## cubic RuSi(110) with a cubic Mg₂Ge(110) overlayer, lattice match 4
r2SCAN+rVV10 results
W_sep: 2.42 J/m²
closest atomic contact across the interface: 2.36 Å
interfacial dipole: -1.42 eV

## MgCoAl4 (Pmma)
DFT (r2SCAN) results
magnitude of CQ(Co): 19.8 MHz
highest Co NQR frequency: 3.86 MHz

## Rb₂Zn₂AsP (P6̄m2), lithium atom occupying a zinc lattice site, Wyckoff position 1c at (1/3, 2/3, 0)
r2SCAN+rVV10 with HSE06 band edges results
transition level ε(0/-) measured from the VBM: 0.05 eV
transition level ε(0/-) measured down from the CBM: 1.13 eV

## Mg₃WO₆ (Pa3̄)
DFT (r2SCAN) results
occupation n_5d per W atom: 3.0
occupied W 5d band center relative to the valence band maximum: -4.09 eV
occupation n_2p per O atom: 5.2
occupied O 2p band center relative to the valence band maximum: -1.94 eV

## CrPt₄AuP (P4/mmm), constrained to the CrPt₄CoP lattice
DFT (r2SCAN) results
transverse sound velocity vt of the polycrystalline aggregate: 2.042 km s⁻¹
ΘD (elastic): 280.8 K

## C₁₀H₁₂MnN₂O₈S₂ (P2₁/c)
hybrid DFT (HSE06) results
calculated direct gap Eg^dir: 3.91 eV

## antiferroelectric PbZrO₃(001) with a cubic CsCl(110) overlayer
r2SCAN+rVV10 with HSE06 band edges results
barrier height for holes going from CsCl to PbZrO₃: -1.71 eV
barrier height for electrons going from PbZrO₃ to CsCl: 1.34 eV

## Ce₃Ga(111) surface (Pm3̄m), top layer Ce₃Ga, then Ce₃Ga
DFT (r2SCAN) results
direction-averaged surface stress (tensile positive): 0.8 N/m

## dhcp palladium
DFT (r2SCAN) results
K0: 184 GPa
experiment: Pd (cubic, Fm-3m): bulk modulus = 193.06 GPa (298 K)

## LiNbRhGa (F4̄3m)
MS-B86bl results
heat of formation: -0.55 eV per atom

## RbSb₂ (C2/m), hole transport
HSE06+SOC results
thermopower at 300 K for a doping level of 1e+18 cm⁻³: 442 μV K⁻¹
thermopower at 300 K for a doping level of 1e+19 cm⁻³: 249 μV K⁻¹
thermopower at 300 K for a doping level of 1e+20 cm⁻³: 91 μV K⁻¹
thermopower at 300 K for a doping level of 1e+21 cm⁻³: 24 μV K⁻¹

## Ba₃Bi₂(PO₄)₄ (C2/c)
DFT (r2SCAN) results
average on-site force constant of Ba: 94 N/m
average on-site force constant of Bi: 205 N/m
average on-site force constant of P: 983 N/m
average on-site force constant of O: 310 N/m

## TlSr₂YBr₈ (P2/m)
hybrid DFT (HSE06) results
calculated Eg: 4.34 eV

## Hg4Se3S (Pmn21), electrons
HSE06+SOC results
thermopower at 900 K for a doping level of 1e+18 cm⁻³: -78 μV K⁻¹
thermopower at 900 K for a doping level of 1e+19 cm⁻³: -89 μV K⁻¹

## Ac₂Fe₂Ge₂N (C2/m)
DFT (r2SCAN) results
ωp: 1.40 eV
RMS Fermi velocity: 2.57 ×10⁵ m/s
resistivity–mean free path product (ρλ): 70.5 ×10⁻¹⁶ Ω m²
lowest plasma frequency ωp: 1.24 eV
maximum Drude plasma frequency: 1.63 eV
electrical resistivity times electron mean free path (ρ·λ) for transport along the best axis: 58.7 ×10⁻¹⁶ Ω m²

## tetragonal AgGaSe₂(110) with a rhombohedral InSe(0001) overlayer
r2SCAN+rVV10 with HSE06 band edges results
barrier height for holes going from InSe to AgGaSe₂: 0.33 eV
barrier height for electrons going from AgGaSe₂ to InSe: 0.07 eV